Computed values

Compound & Symmetry & Case & Method & Result \\
\hline
B$_3$MoV & Cmcm, No. 63 & - & DFT (r2SCAN) & energy above the ground-state hull 16 meV atom⁻¹; E$_{coh}$ 6.43 eV/atom; total density of states (TDOS) at E$_F$ 0.38 per eV per atom; unenhanced Sommerfeld coefficient γ 4.50 mJ/(mol K²); ρ 6.76 g/cc \\
AgCuLaY & P4mm, No. 99 & - & DFT (r2SCAN) & energy above the ground-state hull 30 meV atom⁻¹; E$_{coh}$ 3.93 eV/atom; total density of states (TDOS) at E$_F$ 0.72 per eV per atom; unenhanced Sommerfeld coefficient γ 6.80 mJ/(mol K²); ρ 6.91 g/cc \\
Hf$_3$Zr$_4$ & P6$_3$/m, No. 176 & - & DFT (r2SCAN) & energy above the ground-state hull 35 meV atom⁻¹; E$_{coh}$ 5.97 eV/atom; total density of states (TDOS) at E$_F$ 0.72 per eV per atom; unenhanced Sommerfeld coefficient γ 11.90 mJ/(mol K²); ρ 9.28 g/cc; formation energy per atom including spin-orbit coupling 0.007 eV/atom \\
Fe$_8$Ge$_3$SiZr$_2$ & Amm2, No. 38 & - & PBEsol+DMFT & Sommerfeld coefficient 95.42 mJ/(mol K²) \\
As$_2$Pd$_3$Sr & C2/m, No. 12 & - & DFT (r2SCAN) & energy above the ground-state hull 0.0 meV atom⁻¹; E$_{coh}$ 4.09 eV/atom; total density of states (TDOS) at E$_F$ 0.44 per eV per atom; unenhanced Sommerfeld coefficient γ 6.18 mJ/(mol K²); ρ 8.18 g/cc \\
CaF$_6$Rh & R$\bar{3}$, No. 148 & - & DFT (r2SCAN) & phonon entropy at 50 K 24.8 J/(mol K); phonon entropy at 100 K 67.2 J/(mol K); phonon entropy at 200 K 147.2 J/(mol K); phonon entropy at 298 K 209.6 J/(mol K); phonon entropy at 600 K 336.0 J/(mol K); phonon entropy at 1000 K 434.4 J/(mol K) \\
CFO$_3$RbSr & P$\bar{6}$m2, No. 187 & - & DFT-PBEsol & entropy (298.15 K) 192.71 J/(mol K) \\
SrMg2PtSi & I4mm & - & DFT (r2SCAN) & energy above the ground-state hull 68 meV atom⁻¹; E$_{coh}$ 3.76 eV/atom; total density of states (TDOS) at E$_F$ 0.35 per eV per atom; unenhanced Sommerfeld coefficient γ 4.10 mJ/(mol K²); ρ 5.39 g/cc; formation energy per atom including spin-orbit coupling -0.636 eV/atom \\
Ge$_2$Mg$_4$PdRh & P$\bar{6}$m2, No. 187 & - & DFT (r2SCAN) & energy above the ground-state hull 46 meV atom⁻¹; E$_{coh}$ 3.51 eV/atom; total density of states (TDOS) at E$_F$ 0.17 per eV per atom; unenhanced Sommerfeld coefficient γ 3.20 mJ/(mol K²); ρ 5.35 g/cc \\
Ni$_2$SnZr$_2$ & Cmmm, No. 65 & - & DFT (r2SCAN) & energy above the ground-state hull 70 meV atom⁻¹; E$_{coh}$ 5.35 eV/atom; total density of states (TDOS) at E$_F$ 0.54 per eV per atom; unenhanced Sommerfeld coefficient γ 6.35 mJ/(mol K²); ρ 7.92 g/cc; formation energy per atom including spin-orbit coupling -0.565 eV/atom \\
(001) VW$_2$ surface & I4/mmm, No. 139 & 4.6 Å film & PBEsol+DMFT & Sommerfeld coefficient 11.520 mJ/(mol K²) \\
Sc$_4$Se$_3$Si & I4/mmm, No. 139 & element: Si & r2SCAN, harmonic & ω$_{upper}$/ω$_{lower}$ of the lowest phonon gap (r2SCAN, 1 if none) 1.22; r2SCAN ZPE 35.0 meV atom⁻¹; r2SCAN vibrational entropy at 298 K 242.4 J/(mol K); silicon phonon band centre ω$_{av}$ (r2SCAN) 299 cm⁻¹; average force constant of the Si atoms from the r2SCAN meta-GGA 158 N/m; r2SCAN rms vibrational amplitude of Si per Cartesian direction at 0 K 0.0484 Å \\
F$_3$Li$_3$MgNiO$_2$ & I4mm, No. 107 & - & harmonic phonons (r2SCAN, with PBEsol+U's Born charges) & ω$_{upper}$/ω$_{lower}$ of the lowest phonon gap (r2SCAN, 1 if none) 1; r2SCAN ZPE 62.9 meV atom⁻¹; r2SCAN vibrational entropy at 298 K 174 J/(mol K); molar heat capacity at constant volume at 298 K (harmonic, r²SCAN) 198 J/(mol K); volumetric heat capacity at 298 K in the harmonic approximation (r2SCAN) 3.83 MJ/(m³·K) \\
Ga$_3$In$_4$Sr$_2$Zn & P$\bar{4}$m2, No. 115 & - & DFT (r2SCAN) & energy above the ground-state hull 35 meV atom⁻¹; E$_{coh}$ 2.72 eV/atom; total density of states (TDOS) at E$_F$ 0.26 per eV per atom; unenhanced Sommerfeld coefficient γ 6.1 mJ/(mol K²); ρ 6.13 g/cc \\
GeTiSe3 & R-3 & at 1.5 GPa & PBEsol+DMFT & Sommerfeld coefficient 10.340 mJ/(mol K²) \\
FeZn$_6$ & Fm$\bar{3}$m, No. 225 & - & PBEsol+DMFT & Sommerfeld coefficient 13.776 mJ/(mol K²) \\